Simulation summary

DFT-HSE06 gives a S monovacancy (V_{S}) in BaPdS₂ (Cmcm) (remark: further charges may be stable) a transition level ε(1+/0) measured from the VBM of 0.60 eV and a transition level ε(1+/0) measured down from the CBM of 0.60 eV.